Calculated properties

crystal & space group & functional & result \\
\hline
Li2 O6 Te1 Th1 & P4$_{2}$/m & r2SCAN & volume of the unit cell (20 atoms) 248.2 Å³ \\
As & Pm-3m & LDA & volume of the unit cell 19.16 Å³; number of atoms in the cell 1 \\